Calculations on NbZn2Al intermetallic (space group P4/mmm) with r2SCAN+SOC yield a volume of the unit cell of 60.09 Å³ and a number of formula units Z of 1.